{"formula": "Bi2OS2", "sg": "P4/nmm", "xc": "rev-vdW-DF2", "exfoliation energy (E_exf) [meV Å⁻²]": 36.0}
{"formula": "RbGeH", "sg": "P21/m", "xc": "r²SCAN+rVV10", "exfoliation energy (E_exf) [meV Å⁻²]": 21.5, "exfoliation energy E_exf [meV per atom]": 79, "monolayer ionization energy [eV]": 1.91, "depth of the monolayer conduction band minimum below the vacuum level [eV]": 1.41}
{"formula": "CuSb6O8(SO4)2", "sg": "P-1", "xc": "r²SCAN+U+rVV10", "exfoliation energy (E_exf) [meV Å⁻²]": 34.5}
{"formula": "NaTiI4", "sg": "P2/m", "xc": "r²SCAN+U+rVV10", "exfoliation energy (E_exf) [meV Å⁻²]": 11.7, "exfoliation energy E_exf [meV per atom]": 62, "monolayer ionization energy [eV]": 6.42}